Crystal; Symmetry; Functional; Result
MnAu4; P-3m1; r2SCAN; total magnetic moment per formula unit 0.00 μB
CoAuO2; R-3m; r2SCAN; magnetic moment per formula unit 0.00 μB
Mg2AlTaO6; R3; PBE; total magnetic moment per formula unit 0.00 μB
AgV2O6; P-1, No. 2; r2SCANh; total magnetic moment 0.00 μB per formula unit
paratellurite (TeO2); -; r2SCAN; total spin moment 0.00 μB/formula unit
Sr2ThTe4; Cmmm; r2SCAN; total magnetic moment 0.00 μB/formula unit
LiAlTi2N4; P2/m, No. 10; r2SCAN; total spin moment 0.00 μB/formula unit
pyrochlore Mn2Sc2O7; -; r2SCAN+U; net magnetic moment 6.00 μB per formula unit